orthorhombic cadmium(II) selenide (CdSe) (space group No. 63) was studied in rev-vdW-DF2, where its volume of the conventional unit cell equals 200.5 Å³ and its number of atoms in the cell equals 8. hexagonal ScAsO3 (space group No. 182) was studied in r2SCAN+rVV10, where its volume of the conventional unit cell (20 atoms) equals 288.8 Å³. monoclinic ZnNiPuO6 (space group No. 15) was studied in r2SCAN+U, where its volume of the conventional unit cell equals 404.3 Å³, its number of formula units Z equals 4 and its volume per atom equals 11.23 Å³. Within PET-MAD-S 1.6 (machine-learned potential), Au2Ag3Zn3 (space group P4mm) is found to have a volume of the conventional unit cell (Z = 1) of 129.5 Å³.